Formula & Symmetry & System & Method & Remark & Result \\
\hline
orthorhombic Bi$_{3}$Cl$_{2}$KO$_{4}$ & Cmcm & - & HSE06 & - & calculated least direct gap 3.67 eV; calculated band gap with spin-orbit coupling 3.37 eV; calculated least direct gap with spin-orbit coupling 3.39 eV \\
monoclinic As$_{2}$Co$_{3}$O$_{8}$ & P2$_{1}$/c & - & r²SCAN+U & - & calculated least direct gap 2.70 eV \\
orthorhombic GeLa$_{6}$Sb$_{2}$ & Amm2 & - & r²SCAN+rVV10 & - & net spin moment (with spin-orbit coupling) 2.05 μB per formula unit \\
cubic CuNbNiZn & F-43m & - & r2SCAN & metallic, and in good metals electrons carry most of the heat & bulk over shear modulus 3.19; longitudinal sound speed 5.42 km/s; transverse sound speed 2.55 km/s; mean sound speed 2.87 km/s; Debye temperature 362 K; minimum lattice thermal conductivity 1.0 W/(m K) \\
Co4PtNi & P6/mmm & (11-20) surface, 6.0 Å film & HSE06 & doubtful: the cells may be in different spin or electronic states, so their differences needn't come from the stated change & net moment 1.55 μB/atom \\
tetragonal Fe$_{3}$Ti$_{5}$ & P4/mmm & - & r2SCAN & - & nearest neighbours (Ti–Fe) 2.55 Å \\
monoclinic AgGeS$_{2}$Se(100) slab & C2/m & top layer S, then S and Ag & r²SCAN+rVV10 & - & tensile surface stress averaged over directions 0.1 N/m \\
cubic LaMgPd$_{4}$ & F-43m & - & r2SCAN & - & reflectance (450 nm) 49 %; reflectance (550 nm) 62 %; reflectance (633 nm) 52 %; reflectance (650 nm) 52 % \\
hexagonal NiSn & P6/mmm & - & r2SCAN & - & density 8.638 g/cm³; mean distance to the nearest neighbour 2.622 Å; lattice constant a 5.259 Å; lattice constant c 4.271 Å; mean distance from the Ni site to its 10 nearest neighbours 2.626 Å \\
cubic As$_{4}$GeSr$_{4}$ & P-43n & - & r²SCAN+rVV10 & - & elastic constant (C11) 95.3 GPa; elastic constant (C12) 23.8 GPa; elastic constant (C44) 26.1 GPa \\
ordered Hf$_{0.5}$Zr$_{0.5}$O$_{2}$ & Pc & Si–W defect pair (Si$_{\mathrm{Hf}}$–W$_{\mathrm{Hf}}$), ordered mixed crystal & HSE06 & - & binding energy (positive if they attract) (Fermi level at the host's own trapped hole's level) 0.31 eV; binding energy (positive if they attract) (Fermi level at mid-gap) 0.70 eV; binding energy (positive if they attract) (between neutral defects) 0.08 eV \\
Cu3P2S8 & P-3m1 & - & r²SCAN+rVV10 & - & volume 20.9 Å³/atom \\